Simulation summary

TiZrO₄ (P4/nbm) was studied in MACE-MPA-0 (machine-learned potential), where its volume of the conventional unit cell equals 131.3 Å³, its number of formula units Z equals 2 and its volume per atom equals 10.94 Å³.

Within SevenNet-0 (machine-learned potential), cubic double perovskite ScPb₂SbO₆ is found to have a unit cell volume of 548.5 Å³ and a number of formula units Z of 4.

rhombohedral chromium tribromide was studied in r²SCAN+U+rVV10, where its cell volume (hexagonal axes, 24 atoms) equals 638.6 Å³ and its volume per atom equals 26.61 Å³.

Within PBEsol, Sc2In2GaN5 (Cm) is found to have a cell volume V of 228.0 Å³, a number of formula units Z of 2 and a volume per atom of 11.40 Å³.

ilmenite-type cobalt(II) titanate was studied in r²SCAN+rVV10, where its volume of the unit cell (hexagonal axes, 30 atoms) equals 303.0 Å³.

Ti₄CoRh₃ (P4/mmm) was studied in r2SCAN, where its volume of the conventional unit cell equals 115.0 Å³ and its number of atoms in the cell equals 8.

La2Zn2Al4SiGe (Amm2) was studied in r2SCAN, where its conventional cell volume equals 393.0 Å³, its number of atoms in the cell equals 20 and its volume per atom equals 19.65 Å³.

Ag₂Ta₄O₁₁ (R3̄c) was studied in r2SCAN, where its unit-cell volume (hexagonal axes, 102 atoms) equals 1235 Å³ and its volume per atom equals 12.11 Å³.

Within PET-MAD-S 1.6 (machine-learned potential), BeZn2Te2Se (Cm) is found to have a unit cell volume (24 atoms) of 591.1 Å³.

CoSe (Pmmn) was studied in r²SCAN+rVV10, where its volume of the conventional unit cell (4 atoms) equals 76.28 Å³ and its volume per atom equals 19.07 Å³.

Hf₂TiNbN₄ (Pmmm) was studied in PBEsol, where its unit-cell volume equals 85.34 Å³ and its number of atoms in the cell equals 8.

Within PBEsol, Ba2ZrSnO6 (P4/mmm) is found to have a conventional cell volume (Z = 1) of 144.3 Å³ and a volume per atom of 14.43 Å³.

antimony(III) telluride (P3̄m1) was studied in optB88-vdW, where its unit-cell volume (5 atoms) equals 175.1 Å³.

Within SevenNet-0 (machine-learned potential), manganese orthotitanate spinel (Fd3̄m) (remark: not the ground state) is found to have a unit cell volume of 671.5 Å³ and a number of formula units Z of 8.

Within HSE06+D3, AuAsTe (Pca2₁) is found to have a cell volume V (Z = 4) of 308.1 Å³ and a volume per atom of 25.68 Å³.

Within WC, Ti₃V₂C₅ (C2/m) is found to have a cell volume of 190.0 Å³, a number of formula units Z of 2 and a volume per atom of 9.499 Å³.

Within LDA, TiTa4 (R-3m) is found to have a unit cell volume (hexagonal axes, Z = 3) of 255.2 Å³ and a volume per atom of 17.01 Å³.

Within rVV10, Ge₄F₄I₃Br (Cm) is found to have a cell volume of 597.4 Å³ and a number of atoms in the cell of 24.

Au₅FCl₄ (I4/mmm) was studied in r2SCAN, where its unit cell volume (20 atoms) equals 553.0 Å³.

Within r2SCAN, La₂Rh₃Ga₅ (Ibam) is found to have a cell volume (Z = 4) of 756.4 Å³ and a volume per atom of 18.91 Å³.

VNi₆Ir (Amm2) was studied in r2SCAN, where its volume of the conventional unit cell equals 180.6 Å³ and its number of formula units Z equals 2.

Within PET-MAD-S 1.6 (machine-learned potential), Hf₂Ir (I4/mcm) is found to have a unit cell volume of 234.7 Å³ and a number of formula units Z of 4.

Nb2O3 (R-3c) was studied in PBEsol, where its unit cell volume (hexagonal axes, Z = 6) equals 341.7 Å³.

Fe₂ReAl (P4/mmm) was studied in r2SCAN, where its unit cell volume (4 atoms) equals 51.44 Å³ and its volume per atom equals 12.86 Å³.